At the HSE06 + spin-orbit coupling level, holes in Cu2HgSiS4 [I-42m] shows an absolute Seebeck coefficient S(T = 300 K) at doping level N = 1e+18 cm⁻³ of 606 μV K⁻¹, an absolute Seebeck coefficient S(T = 300 K) at doping level N = 1e+19 cm⁻³ of 411 μV K⁻¹, an absolute Seebeck coefficient S(T = 300 K) at doping level N = 1e+20 cm⁻³ of 230 μV K⁻¹ and an absolute Seebeck coefficient S(T = 300 K) at doping level N = 1e+21 cm⁻³ of 87 μV K⁻¹.

According to r²SCAN + spin-orbit coupling, conduction-band electrons in CuHg$_{2}$BS$_{4}$ [I-4] (remark: The undoped crystal's own electrons and holes change the coefficient by 10 μV/K or more up to 10¹⁸ per cm³ at 600 K and up to 10¹⁹ at 900 K, and the second set's often at heavier doping and lower temperature too. Those values hang on the gap, and on giving electrons and holes the same relaxation time. r2SCAN usually makes a gap too narrow. HSE06 gives these bands a gap of 1.27 eV) has an absolute Seebeck coefficient S(T = 300 K) at doping level N = 1e+18 cm⁻³ of -228 μV K⁻¹, an absolute Seebeck coefficient S(T = 300 K) at doping level N = 1e+19 cm⁻³ of -84 μV K⁻¹ and an absolute Seebeck coefficient S(T = 300 K) at doping level N = 1e+20 cm⁻³ of -40 μV K⁻¹.